DFT results

| formula | symmetry | theory | result | experiment |
|---|---|---|---|---|
| perovskite KNiF3 | - | DFT-r2SCAN | density 3.99 g/cm³; energy above competing phases -32 meV/atom; cohesive energy 4.27 eV/atom | density 3.99 g/cm³ (perovskite) |
| Ag2Se | R-3 | DFT-r2SCAN | density 7.31 g/cm³; energy above competing phases 15 meV/atom; cohesive energy 2.87 eV/atom | Ag2Se (P212121): density 8.187 g/cm³, cohesive energy 2.91 eV per atom (heats of formation) |
| LiMnTiBr6 | P-1 | r²SCAN+U+rVV10 | density 4.15 g/cm³; energy above competing phases -1 meV/atom | - |
| LuBiF6 | Pmn21 | DFT-r2SCAN | density 7.98 g/cm³; energy above competing phases 2 meV/atom; cohesive energy 4.99 eV/atom | - |